| Compound | Symmetry | Case | Theory | Remark | Energy relative to the ordered Cmmm structure [meV per atom] |
|---|---|---|---|---|---|
| monoclinic HfTi$_{2}$Zn$_{2}$Al$_{2}$ | Cm, no. 8 | ordered, space group Cm, 50% unlike pairs | r²SCAN+SOC | doubtful: it includes the strain energy of another functional's geometry | 1.643 |